According to r2SCAN with spin–orbit coupling, scheelite-type BiLiF4 has a spin splitting of the valence band of 0.00 meV, a linear spin-splitting coefficient for holes of 0.00 eV Å, a conduction-electron spin splitting of 0.00 meV and a spin-splitting parameter α of the conduction band of 0.00 eV Å.